Calculated properties

| Crystal | Symmetry | System | Functional | Result |
|---|---|---|---|---|
| Sc2Cu5Al5 | Pmmm | - | DFT (r2SCAN) | L* (CIELAB colour) 77; CIELAB a* (+ red, − green) 1; CIE b* 0.00; C* (CIELAB color) 1 |
| (101̄0)-oriented Ge2 La6 Ni1 S14 surface | P3 | S termination above S and La, from the bulk band edges | DFT (r2SCAN) | surface electron affinity χ 4.23 eV |